Computed values

Q: What does r2SCAN meta-GGA give for LaNi2Si (Cmcm)?
A: The reflectivity (450 nm) is 48 %, the reflectivity (550 nm) is 55 %, the reflectivity (633 nm) is 54 % and the reflectivity (650 nm) is 54 %.

Q: What does r2SCAN meta-GGA give for cubic IrRhTiHf (#216)?
A: The reflectivity (450 nm) is 40 %, the reflectivity (550 nm) is 33 %, the reflectivity (633 nm) is 40 % and the reflectivity (650 nm) is 42 %.

Q: What does r2SCAN meta-GGA give for VNiZn (I4mm)?
A: The reflectivity (450 nm) is 55 %, the reflectivity (550 nm) is 55 %, the reflectivity (633 nm) is 52 % and the reflectivity (650 nm) is 53 %.

Task: estimate the r2SCAN meta-GGA result for monoclinic Ga2Pd8S (#12).
Answer: reflectivity (450 nm) 49 %, reflectivity (550 nm) 52 %, reflectivity (633 nm) 53 % and reflectivity (650 nm) 53 %

Task: estimate the r2SCAN meta-GGA result for Ti6PdSe2 (P-62m).
Answer: reflectivity (450 nm) 52 %, reflectivity (550 nm) 57 %, reflectivity (633 nm) 61 % and reflectivity (650 nm) 62 %

Q: What does r2SCAN meta-GGA give for La2Zn6Ge3 (P-62m)?
A: The reflectivity (450 nm) is 59 %, the reflectivity (550 nm) is 62 %, the reflectivity (633 nm) is 58 % and the reflectivity (650 nm) is 57 %.

Task: estimate the r2SCAN meta-GGA result for rhombohedral AuPt2Ir (#166).
Answer: reflectivity (450 nm) 68 %, reflectivity (550 nm) 72 %, reflectivity (633 nm) 74 % and reflectivity (650 nm) 74 %

Task: estimate the r2SCAN meta-GGA result for orthorhombic Ag5Mg7Ca (#44).
Answer: reflectivity (450 nm) 70 %, reflectivity (550 nm) 82 %, reflectivity (633 nm) 86 % and reflectivity (650 nm) 87 %

Task: estimate the r2SCAN meta-GGA result for CaCoNi (Imma).
Answer: reflectivity (450 nm) 52 %, reflectivity (550 nm) 60 %, reflectivity (633 nm) 63 % and reflectivity (650 nm) 63 %

Q: What does r2SCAN meta-GGA give for tetragonal In3MgY4 (#139)?
A: The reflectivity (450 nm) is 58 %, the reflectivity (550 nm) is 56 %, the reflectivity (633 nm) is 59 % and the reflectivity (650 nm) is 59 %.

Task: estimate the r2SCAN meta-GGA result for Zr3NbSb (C2/m).
Answer: reflectivity (450 nm) 54 %, reflectivity (550 nm) 58 %, reflectivity (633 nm) 59 % and reflectivity (650 nm) 59 %

Task: estimate the r2SCAN meta-GGA result for Ba2Ag7Zn2 (C2/m).
Answer: reflectivity (450 nm) 61 %, reflectivity (550 nm) 67 %, reflectivity (633 nm) 73 % and reflectivity (650 nm) 74 %

Task: estimate the r2SCAN meta-GGA result for tetragonal Ti2Y2Si2C (#139).
Answer: reflectivity (450 nm) 49 %, reflectivity (550 nm) 50 %, reflectivity (633 nm) 49 % and reflectivity (650 nm) 50 %

Task: estimate the r2SCAN meta-GGA result for hexagonal SnPdPr (#189).
Answer: reflectivity (450 nm) 48 %, reflectivity (550 nm) 48 %, reflectivity (633 nm) 50 % and reflectivity (650 nm) 52 %

Task: estimate the r²SCAN+rVV10 result for tetragonal ZrLaSb (#129).
Answer: reflectivity (450 nm) 42 %, reflectivity (550 nm) 40 %, reflectivity (633 nm) 43 % and reflectivity (650 nm) 42 %

Task: estimate the r2SCAN meta-GGA result for monoclinic GaCaTeO5 (#15).
Answer: reflectivity (450 nm) 14 %, reflectivity (550 nm) 11 %, reflectivity (633 nm) 9 % and reflectivity (650 nm) 8 %

Task: estimate the r2SCAN meta-GGA result for AgNiS4 (P2/c).
Answer: reflectivity (450 nm) 29 %, reflectivity (550 nm) 31 %, reflectivity (633 nm) 33 % and reflectivity (650 nm) 33 %

Q: What does r2SCAN meta-GGA give for orthorhombic NiLa2B10 (#55)?
A: The reflectivity (450 nm) is 32 %, the reflectivity (550 nm) is 39 %, the reflectivity (633 nm) is 43 % and the reflectivity (650 nm) is 44 %.

Task: estimate the r2SCAN meta-GGA result for tetragonal Ga2PtCo (#123).
Answer: reflectivity (450 nm) 47 %, reflectivity (550 nm) 43 %, reflectivity (633 nm) 44 % and reflectivity (650 nm) 45 %

Q: What does r2SCAN meta-GGA give for PtIn3 (Cmcm)?
A: The reflectivity (450 nm) is 71 %, the reflectivity (550 nm) is 68 %, the reflectivity (633 nm) is 71 % and the reflectivity (650 nm) is 72 %.

Q: What does r²SCAN+rVV10 give for hexagonal Y2TeSe (#194)?
A: The reflectivity (450 nm) is 30 %, the reflectivity (550 nm) is 49 %, the reflectivity (633 nm) is 54 % and the reflectivity (650 nm) is 55 %.

Q: What does r²SCAN+rVV10 give for orthorhombic YCa2Te3 (#71)?
A: The reflectivity (450 nm) is 22 %, the reflectivity (550 nm) is 16 %, the reflectivity (633 nm) is 12 % and the reflectivity (650 nm) is 11 %.

Task: estimate the r2SCAN meta-GGA result for Y2Cu4GeSi3 (P-4m2).
Answer: reflectivity (450 nm) 55 %, reflectivity (550 nm) 52 %, reflectivity (633 nm) 48 % and reflectivity (650 nm) 47 %

Task: estimate the r2SCAN meta-GGA result for monoclinic RhLaC2 (#9).
Answer: reflectivity (450 nm) 45 %, reflectivity (550 nm) 43 %, reflectivity (633 nm) 48 % and reflectivity (650 nm) 49 %

Q: What does r2SCAN meta-GGA give for tetragonal AgMoZr6 (#139)?
A: The reflectivity (450 nm) is 57 %, the reflectivity (550 nm) is 60 %, the reflectivity (633 nm) is 59 % and the reflectivity (650 nm) is 60 %.

Task: estimate the r2SCAN meta-GGA result for orthorhombic MnSc2Si (#38).
Answer: reflectivity (450 nm) 47 %, reflectivity (550 nm) 55 %, reflectivity (633 nm) 55 % and reflectivity (650 nm) 55 %

Q: What does r2SCAN meta-GGA give for cubic ZnTi3C (#221)?
A: The reflectivity (450 nm) is 51 %, the reflectivity (550 nm) is 57 %, the reflectivity (633 nm) is 54 % and the reflectivity (650 nm) is 55 %.

Task: estimate the r2SCAN meta-GGA result for InSn2 (I4/mmm).
Answer: reflectivity (450 nm) 87 %, reflectivity (550 nm) 87 %, reflectivity (633 nm) 86 % and reflectivity (650 nm) 85 %

Q: What does r2SCAN meta-GGA give for Ba2In17 (R-3m)?
A: The reflectivity (450 nm) is 83 %, the reflectivity (550 nm) is 81 %, the reflectivity (633 nm) is 81 % and the reflectivity (650 nm) is 81 %.

Task: estimate the r²SCAN+rVV10 result for rhombohedral GaPdCa2 (#160).
Answer: reflectivity (450 nm) 53 %, reflectivity (550 nm) 59 %, reflectivity (633 nm) 66 % and reflectivity (650 nm) 68 %

Task: estimate the r2SCAN meta-GGA result for tetragonal InIr5Sc2B2 (#127).
Answer: reflectivity (450 nm) 47 %, reflectivity (550 nm) 53 %, reflectivity (633 nm) 51 % and reflectivity (650 nm) 51 %

Task: estimate the r2SCAN meta-GGA result for orthorhombic Cu3NiY (#63).
Answer: reflectivity (450 nm) 53 %, reflectivity (550 nm) 55 %, reflectivity (633 nm) 58 % and reflectivity (650 nm) 59 %